Simulation summary

Calculations on MoS3 [P-1] with HSE06 yield a calculated Eg of 1.54 eV.
With r2SCAN+rVV10, we obtain for TaCa₂Na₃O₆ [Fddd, orthorhombic] a calculated Eg of 4.81 eV.